Formula	Space group	Theory	Result
RbSbO3	Pnn2	r2SCAN+rVV10	unit cell volume 910.8 Å³; number of formula units Z 12
barium niobium tin oxide (Ba$_3$Nb$_2$SnO$_9$)	P-3m1, No. 164	PBEsol	volume of the unit cell 205.9 Å³; number of atoms in the cell 15
W-Ru-Ir-Co compound WRuIrCo	Pmmm, No. 47	LDA	unit cell volume (Z = 1) 51.68 Å³
Ta-Pd compound Ta$_3$Pd	Cmmm, No. 65	r2SCAN	volume of the unit cell 137.2 Å³; number of formula units Z 2
rubidium potassium gold carbide (RbKAu$_2$C$_4$)	I4/mmm, No. 139	PET-OMat-S+D3(BJ) (machine-learned potential)	unit-cell volume 398.4 Å³; number of atoms in the cell 16
AgPoI	P4/nmm	r2SCAN+rVV10	cell volume (Z = 2) 219.7 Å³
tungsten oxide (WO$_3$)	Pm-3m, No. 221	PBEsol+SOC	cell volume V (4 atoms) 54.78 Å³; volume per atom 13.70 Å³
NiCu$_2$Pt$_6$WMo$_2$	Amm2, No. 38	r2SCAN	conventional cell volume (Z = 2) 341.6 Å³; volume per atom 14.23 Å³
Ge$_3$AsP$_2$	C2/m, No. 12	r2SCAN+rVV10	volume of the conventional unit cell 533.8 Å³; number of atoms in the cell 24
platinum silicide (PtSi$_2$)	Fm-3m, No. 225	LDA	volume of the conventional unit cell (Z = 4) 188.7 Å³; volume per atom 15.73 Å³
FePS$_4$	C2/m, No. 12	r2SCAN+rVV10	unit-cell volume (24 atoms) 494.2 Å³
magnesium zinc sulfide (Mg$_3$ZnS$_4$)	R-3m, No. 166	r2SCAN	unit cell volume (hexagonal axes) 412.8 Å³; number of formula units Z 3
Sb$_2$Te$_3$	R-3m, No. 166	MACE-MPA-0+D3(BJ) (machine-learned potential)	volume of the unit cell (hexagonal axes, 15 atoms) 472.9 Å³; volume per atom 31.52 Å³
LiPbN	P63mc	HSE06	unit-cell volume (6 atoms) 103.1 Å³
Na$_2$Ce$_2$TiSiO$_{12}$C$_2$	P-1, No. 2	r2SCAN+U	unit cell volume 486.0 Å³; number of formula units Z 2
MoTa$_3$AsP$_3$	Amm2, No. 38	PBEsol	unit-cell volume 248.5 Å³; number of atoms in the cell 16